Simulation summary

At the PET-OMat-S (machine-learned potential) level, silver mercury iodide (space group I-4) shows a cell volume (Z = 2) of 561.1 Å³.
At the GGA-PBEsol level, MnNiSe2 (space group P-3m1) shows a conventional cell volume (Z = 1) of 63.17 Å³.